Simulation summary

PBEsol run on WMoAgLaO8 in I-4 finished: conventional cell volume (Z = 2) = 327.8 Å³
r2SCAN+rVV10 run on In3Au7Pd8 in Cmmm finished: conventional cell volume (36 atoms) = 591.1 Å³, volume per atom = 16.42 Å³
r2SCAN+rVV10 run on K3Ag2CeCl9 in P-3m1 finished: conventional cell volume = 440.4 Å³, number of atoms in the cell = 15
PBE+U run on VCuAgO3 in Pnna finished: conventional cell volume = 277.0 Å³, number of atoms in the cell = 24, volume per atom = 11.54 Å³
revTPSS run on Ga2PSb in P3m1 finished: conventional cell volume = 97.41 Å³, number of formula units Z = 1
PBEsol run on NbVWS8 in Cm finished: conventional cell volume (Z = 2) = 588.2 Å³, volume per atom = 26.74 Å³
PBE run on PtCoRuSi6 in I4mm finished: conventional cell volume = 268.3 Å³, number of formula units Z = 2
SevenNet-0 (machine-learned potential) run on Au2S3 in Fdd2 finished: conventional cell volume (Z = 8) = 896.2 Å³
r2SCAN+D3(BJ)-ATM run on ZrHf3S5Se3 in Cm finished: conventional cell volume = 572.4 Å³, number of atoms in the cell = 24
MACE-MPA-0 (machine-learned potential) run on NaTmSe2 in R-3m finished: conventional cell volume (hexagonal axes, Z = 3) = 306.0 Å³
HSE06 run on Sc4As3Se in Pm-3m finished: conventional cell volume (8 atoms) = 162.3 Å³
r2SCAN run on NiCoRuSi6 in Imm2 finished: conventional cell volume = 241.1 Å³, number of atoms in the cell = 18
PET-MAD-S 1.6 (machine-learned potential) run on Fr2Ga2Bi2O in C2/m finished: conventional cell volume (Z = 2) = 475.4 Å³
SevenNet-l3i5 (machine-learned potential) run on NbGaO4 in I41md finished: conventional cell volume (Z = 4) = 273.0 Å³, volume per atom = 11.37 Å³
PET-OMat-S+D3(BJ) (machine-learned potential) run on Sn2HfS5Se in Cm finished: conventional cell volume = 413.1 Å³, number of atoms in the cell = 18, volume per atom = 22.95 Å³
r2SCAN run on ZnCuLuSe3 in Cmc21 finished: conventional cell volume (Z = 4) = 543.8 Å³
PBEsol run on GaAlHf6N2 in Amm2 finished: conventional cell volume = 324.1 Å³, number of formula units Z = 2
r2SCAN+U run on Rb2WF6 in P-3m1 finished: conventional cell volume = 150.5 Å³, number of formula units Z = 1
r2SCAN+rVV10 run on CrNaN2 in I-42d finished: conventional cell volume (16 atoms) = 207.5 Å³
HISS run on CoInSb in F-43m finished: conventional cell volume (Z = 4) = 222.3 Å³
MACE-MPA-0 (machine-learned potential) run on HfCu2Ba2Se5 in C2/m finished: conventional cell volume (Z = 2) = 516.8 Å³
r2SCAN+D4 run on TeO2 in P-421m finished: conventional cell volume (6 atoms) = 102.5 Å³, volume per atom = 17.08 Å³
PBE+D3(BJ) run on Pt2TiSe6 in P-3m1 finished: conventional cell volume = 184.5 Å³, number of formula units Z = 1
HSE06 run on Hf3Lu4O12 in P-1 finished: conventional cell volume = 241.3 Å³, number of atoms in the cell = 19
RPBE run on Cr3C2 in Pnma finished: conventional cell volume = 178.2 Å³, number of atoms in the cell = 20
PET-OMat-S (machine-learned potential) run on NiIrW2 in Pmm2 finished: conventional cell volume = 57.63 Å³, number of atoms in the cell = 4
PBEsol run on Bi2PtNiLa2 in P-4m2 finished: conventional cell volume = 154.1 Å³, number of formula units Z = 1
PBEsol run on cubic ZrBaO3 in Pm-3m finished: conventional cell volume = 73.59 Å³, number of atoms in the cell = 5
r2SCAN run on SnZn2P2Te in I-4m2 finished: conventional cell volume (Z = 2) = 292.7 Å³, volume per atom = 24.39 Å³
r2SCAN run on ZnMgGe2O6 in Cm finished: conventional cell volume = 215.1 Å³, number of atoms in the cell = 20
SevenNet-0 (machine-learned potential) run on WInO4 in P21/c finished: conventional cell volume = 152.2 Å³, number of formula units Z = 2
r2SCAN run on YTe in P-6m2 finished: conventional cell volume (2 atoms) = 59.16 Å³, volume per atom = 29.58 Å³